Simulation summary

When Ni5Cu (P-6m2) is calculated with DFT (PBEsol) (remark: other calculations of this phase find no net moment), the total spin moment is 2.75 μB/formula unit. When FeNiKF6 (Imma, no. 74) is calculated with r²SCAN+U (remark: the magnetic order is undecided), the net moment is 3.00 μB/formula unit. When CdZnP4 (Pc) is calculated with HSEsol, the net moment is 0.00 μB/formula unit. We ran RPBE on Sb2TaOsO8 (I-4, no. 82) (remark: another spin order may be lower) and found that its magnetic moment is 0.75 μB/formula unit. We ran r2SCAN meta-GGA on InPdO2 (R-3m, no. 166) and found that its total spin moment is 0.00 μB/formula unit. When TiCrGd2O6 (P21/c, no. 14) is calculated with r²SCAN+U (remark: the magnetic order is undecided), the total spin moment is 10.0 μB per formula unit. We ran PBEsol+U+SOC on IrErSi3 (I4mm, no. 107) (remark: other calculations of this phase find no net moment) and found that its total spin moment is 2.83 μB/formula unit. We ran PBE0 on cubic titanium hydride and found that its net magnetic moment is 0.30 μB/formula unit. We ran r2SCAN meta-GGA on Co2FeMnTh2Si4 (P-4m2, no. 115) (remark: the magnetic order is undecided) and found that its net moment is 2.93 μB/formula unit. When SiC (silicon carbide) (Cmc21, no. 36) is calculated with r2SCAN meta-GGA, the net magnetic moment per formula unit is 0.00 μB. When VMnZn3N4 (P1, no. 1) is calculated with r2SCAN meta-GGA, the magnetic moment is 0.00 μB per formula unit. We ran WC on TlNiO3 (R3c) and found that its magnetic moment per formula unit is 0.45 μB. We ran r²SCAN+rVV10 on Na2AgAs (Cmcm) and found that its net magnetic moment per formula unit is 0.00 μB. We ran r2SCAN meta-GGA on K10Ge(PO4)4 (P1) and found that its magnetic moment is 0.00 μB/formula unit. When Cu2CdSiS4 (Pmn21) is calculated with r2SCAN meta-GGA, the total magnetic moment is 0.00 μB per formula unit. We ran r²SCANh on Be16PbSi15As16P16 (P1) and found that its net moment is 0.00 μB/formula unit. We ran r²SCAN+U on CuAl2P4O14 (P21/c, no. 14) and found that its net magnetic moment per formula unit is 0.00 μB. We ran r2SCAN meta-GGA on Fe5CoP2 (P1) and found that its magnetic moment is 12.9 μB per formula unit. When NiGeTeO6 (P42nm, no. 102) is calculated with r²SCAN+U, the total spin moment is 0.00 μB per formula unit. When LiMgAgSn (F-43m) is calculated with DFT (PBEsol), the magnetic moment is 0.00 μB/formula unit. We ran optB86b-vdW on SnC2NH8I3 (P1, no. 1) and found that its total spin moment is 0.00 μB/formula unit. When SnRh2Sr2 (Fdd2, no. 43) is calculated with r2SCAN meta-GGA, the magnetic moment is 0.00 μB/formula unit. We ran r²SCAN+U on WMo7O24 (P1) and found that its magnetic moment per formula unit is 0.00 μB. When In3SnPSe3 (P3m1) is calculated with rev-vdW-DF2, the magnetic moment is 0.00 μB per formula unit.